DFT results

* BaTmPuO$_{6}$ in P$\bar{3}$1c: r2SCAN meta-GGA magnitude of the Pu spin magnetic moment with spin-orbit coupling, excluding 4f moments 1.08 Bohr magnetons, total m$_{s}$ (with SOC, excl. 4f) 0.95 μB per formula unit
* Sm$_{2}$Cu(SO$_{4}$)$_{2}$(TeO$_{3}$)$_{2}$ in P$\bar{1}$: r2SCAN meta-GGA magnitude of the Cu spin magnetic moment with spin-orbit coupling, excluding 4f moments 0.68 Bohr magnetons